## RhTb7I12 in R-3
r2SCAN+rVV10 results
electric field gradient Vzz at Rh: -2.06 ×10²¹ V/m²
η of the EFG at Rh: 0.00

## PuSrCs2O4 in P2/m
r2SCAN+U results
net spin moment: 0.0 Bohr magnetons per atom

## TiBi3SbO9 in P21
r²SCAN results
C44: 52.7 GPa
C55: 67.6 GPa
C66: 77.2 GPa
C15: -1.4 GPa
C25: 5.3 GPa
C35: -9.8 GPa

## AmNa3I6 in C2
r2SCAN+rVV10 results
effective hole mass 13° away from the [101] direction: 2.6 m_0
hole mass along the b-axis: 4.7 m_0
effective hole mass 15° away from the [10−1] direction: 15 m_0

## FeMn2 in P-62m
r²SCAN results
C_abs/V of a small sphere in water (400–700 nm): 16 μm²/μm³
C_abs/V of a small sphere in water (700–1350 nm): 4.3 μm²/μm³

## Al10Rh2Y in Cmcm
r²SCAN results
Re(ε) at 633 nm: 0.50
imaginary relative permittivity (2nk) at 633 nm: 35

## spinel CrLiGeO4 in Imma
r2SCAN+U results
me* (DOS): 0.62 m_0
effective conduction band density of states (300 K): 1.2e+19 cm^-3
energy difference from the first conduction band to the next with the same spin: 0.62 eV
hole effective mass mh*: 3.7 m_0
density of states effective mass of holes: 8.6 m_0
effective valence band density of states (300 K): 6.3e+20 cm^-3

## NbPt2 in Immm
r²SCAN results
axial strain εa (%) at a volume strain of 1%: 0.39
percentage b-axis strain at 1% volumetric strain: 0.24
relative change in cell parameter c (%) for a relative volume change of 1%: 0.37